r²SCAN run on Ir2La4F (Fd-3m, No. 227) finished: magnetic moment per formula unit = 0.8 μB
r²SCAN run on Bi3Pd (P-3m1, No. 164) finished: total spin moment per formula unit = 0.00 μB